Calculated properties

With Boltzmann equation in the hybrid HSE06, we obtain for V(PO4)F (C2/c) (remark: without scattering by spins) a κ_L anisotropy (max/min) at 300 K from the HSE06 phonon BTE of 2.36, a LTC in the most thermally resistive direction at 300 K from the phonon Boltzmann equation at the HSE06 level of 5.29 W/m-K, an average lattice thermal conductivity at 300 K from the Boltzmann transport equation (HSE06) of 9.02 W/m-K and a directionally averaged HSE06 κ_L at 300 K with 50 nm grains of 5.5 W/m-K.
With Boltzmann equation in the hybrid HSE06, we obtain for perovskite CrMn2SbO6 (remark: without scattering by spins) a κ_L anisotropy (max/min) at 300 K from the HSE06 phonon BTE of 1.19, a κ_L along the lowest-κ_L direction (HSE06, 300 K) of 4.24 W/m-K and an average lattice thermal conductivity at 300 K from the Boltzmann transport equation (HSE06) of 4.61 W/m-K.
Calculations on NiAsO4 (I41md) with Boltzmann equation in the hybrid HSE06 (remark: without scattering by spins) yield a κ_L anisotropy (max/min) at 300 K from the HSE06 phonon BTE of 2.91, a LTC in the most thermally resistive direction at 300 K from the phonon Boltzmann equation at the HSE06 level of 6.67 W/m-K and an average lattice thermal conductivity at 300 K (HSE06) of 10.9 W/m-K.